Simulation summary

formula  space group  method  result
Sc3AlN4  C2/m  DFT (PBEsol)  volume of the conventional unit cell 167.8 Å³; number of formula units Z 2; volume per atom 10.48 Å³
Mn1 O8 Ti3  C2/m, no. 12  r²SCAN+U  unit cell volume (48 atoms) 599.5 Å³